Within r2SCAN+rVV10, monoclinic As₂SeS₂ (P2₁/c, monoclinic) is found to have a phonon free energy F_ph(50 K) of 33 meV/atom, a phonon free energy F_ph(100 K) of 29 meV/atom, a phonon free energy F_ph(200 K) of 8 meV/atom, a phonon free energy F_ph(298 K) of -23 meV/atom, a phonon free energy F_ph(600 K) of -159 meV/atom and a phonon free energy F_ph(1000 K) of -400 meV/atom. Within DFT (PBEsol), rhombohedral AlTiO₃ (R-3, rhombohedral) (-0.5% (0001) biaxial strain) is found to have a net spin moment of 0.2 μ_B/atom. Within r2SCAN+rVV10, monoclinic ScAgRbCl₅ (C2/c, monoclinic) is found to have a hull distance of 44 meV/atom, an E_coh of 3.84 eV atom⁻¹ and a density ρ of 3.14 g/cm3. Eu2GeB2O8 (Pbcn) was studied in r2SCAN meta-GGA, where its hull distance equals 9 meV/atom, its E_coh equals 6.07 eV atom⁻¹ and its density ρ equals 6.16 g/cm3. Within r2SCAN+rVV10, a film of cubic TiN(100) on cubic CoCr₂O₄(100) is found to have a minimum distance across the interface d_min of 1.83 Å and an interface dipole barrier of -3.03 eV. Within G₀W₀@r2SCAN, orthorhombic HfSc₃N₄ (Cmmm, orthorhombic) (start: r²SCAN) (remark: a lower bound) is found to have a hot-hole lifetime at 2 eV (G0W0) of 32.9 fs and an inelastic scattering length of holes at 2 eV in the G0W0 approximation of 14.7 nm. Within r2SCAN meta-GGA, tetragonal GeSi₃ (P-4m2, tetragonal) is found to have an averaged Ge self-IFC of 206 N/m and an averaged Si self-IFC of 215 N/m. Cd5SSe2Te2 (R3m) was studied in HSE06 hybrid DFT, where its calculated energy gap equals 0.0 eV. The Ga_Al–Ti_Al center in sapphire (Al₂O₃) was studied in HSE06 hybrid DFT, where its association energy (positive = bound) for (Ga_Al–Ti_Al)⁺ from Ga_Al⁰ + Ti_Al⁺ equals 0.05 eV, its association energy (positive = bound) for (Ga_Al–Ti_Al)⁰ from Ga_Al⁰ + Ti_Al⁰ equals 0.04 eV and its association energy (positive = bound) for (Ga_Al–Ti_Al)⁻ from Ga_Al⁰ + Ti_Al⁻ equals 0.03 eV. Within r2SCAN meta-GGA, monoclinic AuLi₃Na₂O₄ (C2/m, monoclinic) is found to have a d_NN(Li–O) of 1.97 Å, a d_NN(Au–O) of 2.01 Å and a d_NN(Na–O) of 2.26 Å. Within r2SCAN meta-GGA, a neutral Pt vacancy in Pt2CuGa (I4/mmm) (32-atom cell, from the pure elements) is found to have a formation energy E_f of 1.5 eV. Within r2SCAN meta-GGA, rhombohedral SnK₂TeO₆ (R3, rhombohedral) is found to have an ε(0) of 7. Within HSE06 hybrid DFT, monoclinic Ag₄Br₂Cl₂F (C2/m, monoclinic) is found to have a calculated E_g (one spin channel) of 3.05 eV. hexagonal Pt₅Ba (P6/mmm, hexagonal) was studied in PBEsol + SOC, where its superconducting Tc (mu* = 0.10) equals 0.00 K and its superconducting Tc (mu* = 0.16) equals 0.00 K. Within r2SCAN+U, monoclinic VAlCe₂O₆ (P2₁/c, monoclinic) is found to have a calculated energy gap of 0.7 eV. Within r2SCAN meta-GGA, tetragonal Cu₂NiCoLa₂Si₄ (P4mm, tetragonal) is found to have a reflectance at 589 nm of 47.34 %, a n at 589 nm of 2.452, a k (589 nm) of 2.590, a n at 193 nm of 1.797 and a k (193 nm) of 2.102.